Computed values

## tetragonal Ca2OTe in P4/nmm, tetragonal, mobile holes (h⁺)
HSE06 with spin–orbit coupling results
Seebeck coefficient at 900 K and a carrier concentration of 1e+18 cm⁻³: 657 μV K⁻¹
Seebeck coefficient at 900 K and a carrier concentration of 1e+19 cm⁻³: 459 μV K⁻¹
Seebeck coefficient at 900 K and a carrier concentration of 1e+20 cm⁻³: 265 μV K⁻¹
Seebeck coefficient at 900 K and a carrier concentration of 1e+21 cm⁻³: 101 μV K⁻¹

## orthorhombic Y2W3O12 in Pbcn, orthorhombic, electrons as charge carriers
r2SCAN with spin–orbit coupling results
Seebeck coefficient at 900 K and a carrier concentration of 1e+18 cm⁻³: -724 μV K⁻¹
Seebeck coefficient at 900 K and a carrier concentration of 1e+19 cm⁻³: -525 μV K⁻¹
Seebeck coefficient at 900 K and a carrier concentration of 1e+20 cm⁻³: -327 μV K⁻¹
Seebeck coefficient at 900 K and a carrier concentration of 1e+21 cm⁻³: -133 μV K⁻¹

## CaZnSi in P63/mmc, holes
HSE06 with spin–orbit coupling results
Seebeck coefficient at 900 K and a carrier concentration of 1e+18 cm⁻³: -18 μV K⁻¹
Seebeck coefficient at 900 K and a carrier concentration of 1e+19 cm⁻³: -16 μV K⁻¹
Seebeck coefficient at 900 K and a carrier concentration of 1e+21 cm⁻³: 40 μV K⁻¹

## tetragonal Ta3B2 in P4/mbm, tetragonal, mobile holes (h⁺)
r2SCAN with spin–orbit coupling results
remark: The undoped crystal's own electrons and holes change the coefficient by 10 μV/K or more up to 10²¹ per cm³ at 300 K, up to 10²¹ at 600 K and up to 10²¹ at 900 K, and the second set's often at heavier doping and lower temperature too. Those values hang on the overlap, and on giving electrons and holes the same relaxation time. r2SCAN can close a real gap
Seebeck coefficient at 900 K and a carrier concentration of 1e+18 cm⁻³: 15 μV K⁻¹
Seebeck coefficient at 900 K and a carrier concentration of 1e+19 cm⁻³: 15 μV K⁻¹
Seebeck coefficient at 900 K and a carrier concentration of 1e+20 cm⁻³: 15 μV K⁻¹
Seebeck coefficient at 900 K and a carrier concentration of 1e+21 cm⁻³: 13 μV K⁻¹

## monoclinic InSiTe3 in C2/m, monoclinic, electrons as charge carriers
r2SCAN with spin–orbit coupling results
remark: The undoped crystal's own electrons and holes change the coefficient by 10 μV/K or more up to 10¹⁸ per cm³ at 600 K and up to 10¹⁹ at 900 K, and the second set's often at heavier doping and lower temperature too. Those values hang on the gap, and on giving electrons and holes the same relaxation time. r2SCAN usually makes a gap too narrow. HSE06 gives these bands a gap of 0.91 eV
Seebeck coefficient at 900 K and a carrier concentration of 1e+18 cm⁻³: -170 μV K⁻¹
Seebeck coefficient at 900 K and a carrier concentration of 1e+19 cm⁻³: -404 μV K⁻¹
Seebeck coefficient at 900 K and a carrier concentration of 1e+20 cm⁻³: -274 μV K⁻¹
Seebeck coefficient at 900 K and a carrier concentration of 1e+21 cm⁻³: -111 μV K⁻¹

## orthorhombic BaCaSi in Pnma, orthorhombic, mobile holes (h⁺)
r2SCAN with spin–orbit coupling results
remark: The undoped crystal's own electrons and holes change the coefficient by 10 μV/K or more up to 10¹⁹ per cm³ at 600 K and up to 10²⁰ at 900 K, and the second set's often at heavier doping and lower temperature too. Those values, of which some even have their sign reversed, hang on the gap, and on giving electrons and holes the same relaxation time. r2SCAN usually makes a gap too narrow. HSE06 gives these bands a gap of 0.68 eV
Seebeck coefficient at 900 K and a carrier concentration of 1e+18 cm⁻³: -162 μV K⁻¹
Seebeck coefficient at 900 K and a carrier concentration of 1e+20 cm⁻³: 311 μV K⁻¹
Seebeck coefficient at 900 K and a carrier concentration of 1e+21 cm⁻³: 161 μV K⁻¹

## trigonal Tl3V5O14 in P31m, trigonal, mobile holes (h⁺)
HSE06 with spin–orbit coupling results
Seebeck coefficient at 900 K and a carrier concentration of 1e+18 cm⁻³: 770 μV K⁻¹
Seebeck coefficient at 900 K and a carrier concentration of 1e+19 cm⁻³: 571 μV K⁻¹
Seebeck coefficient at 900 K and a carrier concentration of 1e+20 cm⁻³: 372 μV K⁻¹
Seebeck coefficient at 900 K and a carrier concentration of 1e+21 cm⁻³: 171 μV K⁻¹

## Ba2BN2F in Pnma, electrons
HSE06 with spin–orbit coupling results
Seebeck coefficient at 900 K and a carrier concentration of 1e+18 cm⁻³: -716 μV K⁻¹
Seebeck coefficient at 900 K and a carrier concentration of 1e+19 cm⁻³: -518 μV K⁻¹
Seebeck coefficient at 900 K and a carrier concentration of 1e+20 cm⁻³: -323 μV K⁻¹
Seebeck coefficient at 900 K and a carrier concentration of 1e+21 cm⁻³: -142 μV K⁻¹

## Ca4PdO6 in R-3c, holes
HSE06 with spin–orbit coupling results
Seebeck coefficient at 900 K and a carrier concentration of 1e+18 cm⁻³: 853 μV K⁻¹
Seebeck coefficient at 900 K and a carrier concentration of 1e+19 cm⁻³: 655 μV K⁻¹
Seebeck coefficient at 900 K and a carrier concentration of 1e+20 cm⁻³: 457 μV K⁻¹
Seebeck coefficient at 900 K and a carrier concentration of 1e+21 cm⁻³: 260 μV K⁻¹

## cubic BaLu2O4 in Fd-3m, cubic, electrons as charge carriers
HSE06 with spin–orbit coupling results
Seebeck coefficient at 900 K and a carrier concentration of 1e+18 cm⁻³: -523 μV K⁻¹
Seebeck coefficient at 900 K and a carrier concentration of 1e+19 cm⁻³: -327 μV K⁻¹
Seebeck coefficient at 900 K and a carrier concentration of 1e+20 cm⁻³: -148 μV K⁻¹

## trigonal Th2N2S in P-3m1, trigonal, electrons as charge carriers
HSE06 with spin–orbit coupling results
Seebeck coefficient at 900 K and a carrier concentration of 1e+18 cm⁻³: -619 μV K⁻¹
Seebeck coefficient at 900 K and a carrier concentration of 1e+19 cm⁻³: -423 μV K⁻¹
Seebeck coefficient at 900 K and a carrier concentration of 1e+20 cm⁻³: -241 μV K⁻¹
Seebeck coefficient at 900 K and a carrier concentration of 1e+21 cm⁻³: -108 μV K⁻¹

## fergusonite YNbO4 in C2/c, monoclinic, electrons as charge carriers
r2SCAN with spin–orbit coupling results
Seebeck coefficient at 900 K and a carrier concentration of 1e+18 cm⁻³: -808 μV K⁻¹
Seebeck coefficient at 900 K and a carrier concentration of 1e+19 cm⁻³: -610 μV K⁻¹
Seebeck coefficient at 900 K and a carrier concentration of 1e+20 cm⁻³: -412 μV K⁻¹
Seebeck coefficient at 900 K and a carrier concentration of 1e+21 cm⁻³: -217 μV K⁻¹

## monoclinic Ba2CaSnS4 in P2/m, monoclinic, electrons as charge carriers
r2SCAN with spin–orbit coupling results
Seebeck coefficient at 900 K and a carrier concentration of 1e+18 cm⁻³: -656 μV K⁻¹
Seebeck coefficient at 900 K and a carrier concentration of 1e+19 cm⁻³: -459 μV K⁻¹
Seebeck coefficient at 900 K and a carrier concentration of 1e+20 cm⁻³: -266 μV K⁻¹
Seebeck coefficient at 900 K and a carrier concentration of 1e+21 cm⁻³: -105 μV K⁻¹

## cubic CsK2Sb, electrons as charge carriers
r2SCAN with spin–orbit coupling results
Seebeck coefficient at 900 K and a carrier concentration of 1e+18 cm⁻³: -624 μV K⁻¹
Seebeck coefficient at 900 K and a carrier concentration of 1e+19 cm⁻³: -426 μV K⁻¹
Seebeck coefficient at 900 K and a carrier concentration of 1e+20 cm⁻³: -235 μV K⁻¹
Seebeck coefficient at 900 K and a carrier concentration of 1e+21 cm⁻³: -87 μV K⁻¹

## rhombohedral ordered Ba0.5Sr0.5S in R-3m, rhombohedral, mobile holes (h⁺)
HSE06 with spin–orbit coupling results
Seebeck coefficient at 900 K and a carrier concentration of 1e+18 cm⁻³: 765 μV K⁻¹
Seebeck coefficient at 900 K and a carrier concentration of 1e+19 cm⁻³: 567 μV K⁻¹
Seebeck coefficient at 900 K and a carrier concentration of 1e+20 cm⁻³: 372 μV K⁻¹
Seebeck coefficient at 900 K and a carrier concentration of 1e+21 cm⁻³: 199 μV K⁻¹

## rhombohedral ZnInGaO4 in R3m, rhombohedral, electrons as charge carriers
r2SCAN with spin–orbit coupling results
Seebeck coefficient at 900 K and a carrier concentration of 1e+18 cm⁻³: -449 μV K⁻¹
Seebeck coefficient at 900 K and a carrier concentration of 1e+19 cm⁻³: -256 μV K⁻¹
Seebeck coefficient at 900 K and a carrier concentration of 1e+20 cm⁻³: -97 μV K⁻¹

## cubic TiCoRuAl in F-43m, cubic, electrons as charge carriers
HSE06 with spin–orbit coupling results
Seebeck coefficient at 900 K and a carrier concentration of 1e+19 cm⁻³: -490 μV K⁻¹
Seebeck coefficient at 900 K and a carrier concentration of 1e+20 cm⁻³: -377 μV K⁻¹
Seebeck coefficient at 900 K and a carrier concentration of 1e+21 cm⁻³: -184 μV K⁻¹

## rhombohedral CdAl4P4Se in R3m, rhombohedral, electrons as charge carriers
HSE06 with spin–orbit coupling results
Seebeck coefficient at 900 K and a carrier concentration of 1e+18 cm⁻³: -614 μV K⁻¹
Seebeck coefficient at 900 K and a carrier concentration of 1e+19 cm⁻³: -416 μV K⁻¹
Seebeck coefficient at 900 K and a carrier concentration of 1e+20 cm⁻³: -224 μV K⁻¹
Seebeck coefficient at 900 K and a carrier concentration of 1e+21 cm⁻³: -70 μV K⁻¹

## orthorhombic Pd3S in Cmcm, orthorhombic, electrons as charge carriers
r2SCAN with spin–orbit coupling results
remark: The undoped crystal's own electrons and holes change the coefficient by 10 μV/K or more up to 10²¹ per cm³ at 300 K, up to 10²¹ at 600 K and up to 10²¹ at 900 K, and the second set's often at heavier doping and lower temperature too. Those values, of which some even have their sign reversed, hang on the overlap, and on giving electrons and holes the same relaxation time. r2SCAN can close a real gap. HSE06 gives these bands no gap
Seebeck coefficient at 900 K and a carrier concentration of 1e+18 cm⁻³: -14 μV K⁻¹
Seebeck coefficient at 900 K and a carrier concentration of 1e+19 cm⁻³: -14 μV K⁻¹
Seebeck coefficient at 900 K and a carrier concentration of 1e+20 cm⁻³: -15 μV K⁻¹
Seebeck coefficient at 900 K and a carrier concentration of 1e+21 cm⁻³: -23 μV K⁻¹

## tetragonal Th2N2Te in I4/mmm, tetragonal, electrons as charge carriers
HSE06 with spin–orbit coupling results
Seebeck coefficient at 900 K and a carrier concentration of 1e+18 cm⁻³: -804 μV K⁻¹
Seebeck coefficient at 900 K and a carrier concentration of 1e+19 cm⁻³: -605 μV K⁻¹
Seebeck coefficient at 900 K and a carrier concentration of 1e+20 cm⁻³: -407 μV K⁻¹
Seebeck coefficient at 900 K and a carrier concentration of 1e+21 cm⁻³: -206 μV K⁻¹

## hexagonal NH4In(HPO3)2 in P6_3mc, hexagonal, mobile holes (h⁺)
HSE06 with spin–orbit coupling results
Seebeck coefficient at 900 K and a carrier concentration of 1e+18 cm⁻³: 731 μV K⁻¹
Seebeck coefficient at 900 K and a carrier concentration of 1e+19 cm⁻³: 533 μV K⁻¹
Seebeck coefficient at 900 K and a carrier concentration of 1e+20 cm⁻³: 335 μV K⁻¹
Seebeck coefficient at 900 K and a carrier concentration of 1e+21 cm⁻³: 138 μV K⁻¹

## rhombohedral Ba3Bi2O8 in R-3m, rhombohedral, mobile holes (h⁺)
r2SCAN with spin–orbit coupling results
Seebeck coefficient at 900 K and a carrier concentration of 1e+18 cm⁻³: 805 μV K⁻¹
Seebeck coefficient at 900 K and a carrier concentration of 1e+19 cm⁻³: 607 μV K⁻¹
Seebeck coefficient at 900 K and a carrier concentration of 1e+20 cm⁻³: 410 μV K⁻¹
Seebeck coefficient at 900 K and a carrier concentration of 1e+21 cm⁻³: 224 μV K⁻¹

## tetragonal Ag2CuTaTe4 in P-42m, tetragonal, mobile holes (h⁺)
HSE06 with spin–orbit coupling results
Seebeck coefficient at 900 K and a carrier concentration of 1e+18 cm⁻³: 630 μV K⁻¹
Seebeck coefficient at 900 K and a carrier concentration of 1e+19 cm⁻³: 433 μV K⁻¹
Seebeck coefficient at 900 K and a carrier concentration of 1e+20 cm⁻³: 247 μV K⁻¹
Seebeck coefficient at 900 K and a carrier concentration of 1e+21 cm⁻³: 98 μV K⁻¹

## R-Nb2O5, electrons as charge carriers
r2SCAN with spin–orbit coupling results
Seebeck coefficient at 900 K and a carrier concentration of 1e+18 cm⁻³: -640 μV K⁻¹
Seebeck coefficient at 900 K and a carrier concentration of 1e+19 cm⁻³: -443 μV K⁻¹
Seebeck coefficient at 900 K and a carrier concentration of 1e+20 cm⁻³: -254 μV K⁻¹
Seebeck coefficient at 900 K and a carrier concentration of 1e+21 cm⁻³: -119 μV K⁻¹

## orthorhombic YIrGe2 in Immm, orthorhombic, electrons as charge carriers
HSE06 with spin–orbit coupling results
Seebeck coefficient at 900 K and a carrier concentration of 1e+18 cm⁻³: -12 μV K⁻¹
Seebeck coefficient at 900 K and a carrier concentration of 1e+19 cm⁻³: -12 μV K⁻¹
Seebeck coefficient at 900 K and a carrier concentration of 1e+20 cm⁻³: -12 μV K⁻¹
Seebeck coefficient at 900 K and a carrier concentration of 1e+21 cm⁻³: -10 μV K⁻¹

## orthorhombic ZrI2 in Pmn2_1, orthorhombic, electrons as charge carriers
HSE06 with spin–orbit coupling results
Seebeck coefficient at 900 K and a carrier concentration of 1e+18 cm⁻³: -99 μV K⁻¹
Seebeck coefficient at 900 K and a carrier concentration of 1e+19 cm⁻³: -308 μV K⁻¹
Seebeck coefficient at 900 K and a carrier concentration of 1e+20 cm⁻³: -345 μV K⁻¹
Seebeck coefficient at 900 K and a carrier concentration of 1e+21 cm⁻³: -149 μV K⁻¹

## monoclinic Ca2(BO3)Cl in P2_1/c, monoclinic, electrons as charge carriers
HSE06 with spin–orbit coupling results
Seebeck coefficient at 900 K and a carrier concentration of 1e+18 cm⁻³: -547 μV K⁻¹
Seebeck coefficient at 900 K and a carrier concentration of 1e+19 cm⁻³: -350 μV K⁻¹
Seebeck coefficient at 900 K and a carrier concentration of 1e+20 cm⁻³: -169 μV K⁻¹

## La2MgO4 in I4/mmm, electrons
HSE06 with spin–orbit coupling results
Seebeck coefficient at 900 K and a carrier concentration of 1e+18 cm⁻³: -548 μV K⁻¹
Seebeck coefficient at 900 K and a carrier concentration of 1e+19 cm⁻³: -351 μV K⁻¹
Seebeck coefficient at 900 K and a carrier concentration of 1e+20 cm⁻³: -167 μV K⁻¹

## rhombohedral CaSeF6 in R-3, rhombohedral, electrons as charge carriers
HSE06 with spin–orbit coupling results
Seebeck coefficient at 900 K and a carrier concentration of 1e+18 cm⁻³: -821 μV K⁻¹
Seebeck coefficient at 900 K and a carrier concentration of 1e+19 cm⁻³: -622 μV K⁻¹
Seebeck coefficient at 900 K and a carrier concentration of 1e+20 cm⁻³: -424 μV K⁻¹
Seebeck coefficient at 900 K and a carrier concentration of 1e+21 cm⁻³: -225 μV K⁻¹

## rhombohedral Ba3CaPdO6 in R-3c, rhombohedral, electrons as charge carriers
HSE06 with spin–orbit coupling results
remark: The electrons are so heavy that they may hop rather than move in bands, which the calculation assumes
Seebeck coefficient at 900 K and a carrier concentration of 1e+18 cm⁻³: -834 μV K⁻¹
Seebeck coefficient at 900 K and a carrier concentration of 1e+19 cm⁻³: -635 μV K⁻¹
Seebeck coefficient at 900 K and a carrier concentration of 1e+20 cm⁻³: -436 μV K⁻¹
Seebeck coefficient at 900 K and a carrier concentration of 1e+21 cm⁻³: -236 μV K⁻¹